According to r2SCAN+D4, hexagonal Lu₂TeSeH₂ in P6̄m2 (SL with (m, n) = (1, 1)) has a low-frequency dielectric constant of 15.3.